Simulation summary

Compound	Symmetry	Method	Sommerfeld coefficient [mJ/(mol K²)]
Hf1 Ni1 Rh2	P4/mmm	PBEsol+DMFT	13.176